DFT results

Task: estimate the r2SCAN+U result for AgCoF₅ (No. 15).
Answer: K0 34 GPa

Q: What does HSE give for CsK₂O₄Re (No. 82)?
A: The calculated smallest direct band-gap energy Eg,dir is 3.43 eV, the calculated E_gap with SO coupling is 3.34 eV and the calculated SOC-corrected minimum direct gap is 3.43 eV.